DFT-PBEsol run on Nb2IrCo (R-3m) finished: volume of the conventional unit cell (hexagonal axes) = 181.5 Å³, number of atoms in the cell = 12, volume per atom = 15.13 Å³
SevenNet-0 (machine-learned potential) run on WNi6Ga (P4/mmm) finished: volume of the conventional unit cell (8 atoms) = 93.46 Å³, volume per atom = 11.68 Å³
PBE+D3(BJ) run on W2MoS3Se3 (Cm) finished: volume of the conventional unit cell = 336.2 Å³, number of formula units Z = 2
CHGNet 0.3.0 (machine-learned potential) run on cubic perovskite SrNbO3 finished: volume of the conventional unit cell = 68.29 Å³, number of atoms in the cell = 5
DFT (r2SCAN) run on B6Sb (R-3m) finished: volume of the conventional unit cell (hexagonal axes, Z = 6) = 434.8 Å³
r2SCAN+U run on cobalt(II) oxide (CoO) (P42/mmc) finished: volume of the conventional unit cell (4 atoms) = 46.72 Å³
Stillinger-Weber (force field) run on CdHg3ZnTe5 (Imm2) finished: volume of the conventional unit cell = 652.1 Å³, number of formula units Z = 2
DFT-PBEsol run on Hf2ZrSnO8 (Pm) finished: volume of the conventional unit cell (12 atoms) = 134.4 Å³
MACE-MPA-0 (machine-learned potential) run on La3GeS2 (Immm) finished: volume of the conventional unit cell = 327.7 Å³, number of formula units Z = 2
DFT (r2SCAN) run on Gd3Ni6Ga2 (Im-3m) finished: volume of the conventional unit cell = 700.9 Å³, number of atoms in the cell = 44
vdW-DF2 run on Y3BiO6 (R-3) finished: volume of the conventional unit cell (hexagonal axes, Z = 6) = 994.1 Å³
PW91 run on hexagonal lithium iodate finished: volume of the conventional unit cell = 134.2 Å³, number of formula units Z = 2